Computed values

According to DFT (r2SCAN), TiNb<sub>4</sub>Ge<sub>3</sub> in I4/mcm, #140 has a volume of 16.4 Å³ per atom. At the r2SCAN+rVV10 level, Rb5LiBi2 in P63/mmc shows a volume of 46.9 Å³ per atom. At the r2SCAN + SOC level, electrons in K2PdBr4 in P4/mmm shows a Seebeck coefficient at 900 K (doping 1e+18 per cm³) of -662 μV/K, a Seebeck coefficient at 900 K (doping 1e+19 per cm³) of -471 μV/K, a Seebeck coefficient at 900 K (doping 1e+20 per cm³) of -276 μV/K and a Seebeck coefficient at 900 K (doping 1e+21 per cm³) of -97 μV/K. According to r2SCAN+rVV10 with HSE06 band edges, Fm-3m TbTe (100) deposited on Fm-3m MnO (100) (remark: this method failed a lab check: a barrier's change between two metals on one substrate; 4f levels left out) has an electron barrier of 0.118 eV and a hole barrier of 2.89 eV. According to r2SCAN+U, La<sub>2</sub>MgCrO<sub>6</sub> in C2/m, #12 has a net moment of 0.00 μB per atom. According to DFT (r2SCAN), TiTaMo in Cm, #8 has a colour CIELAB (L*) of 78, a colour CIELAB (a*) of 2, a colour CIELAB (b*) of 1 and a colour CIELAB (C*) of 3. According to DFT (r2SCAN), CdSnBiSb in Cm, #8 has a volume of 36.9 Å³ per atom. According to DFT-LDA, CoPdNi2 in R3m has a net moment of 0.83 μB per atom.